Formula; Symmetry; Method; Electron–phonon coupling constant times mean square phonon energy (r2SCAN, including any spin–orbit correction) [meV²]; ω_log [meV]
Sc6CN2; C2/m; r²SCAN; 372; 33.3